Simulation summary

[r2SCAN] Ag2BeGeS4 (I-4), neutral Ag vacancy: net moment change per monovacancy (ΔM_vac) = 0.00 Bohr magnetons
[r2SCAN+rVV10] bismuthinite (Bi2S3) (Pnma), neutral S vacancy: net moment change per monovacancy (ΔM_vac) = 0.00 Bohr magnetons